r2SCAN gives BaRu3Sn6 (Cmcm) a nearest-neighbour bond length d(Ru–Sn) of 2.57 Å and a nearest-neighbour bond length d(Ba–Sn) of 3.55 Å.
r2SCAN+rVV10 gives LiCdAsS4 (I-4) a nearest-neighbour bond length d(As–S) of 2.17 Å, a nearest-neighbour bond length d(Li–S) of 2.41 Å and a nearest-neighbour bond length d(Cd–S) of 2.54 Å.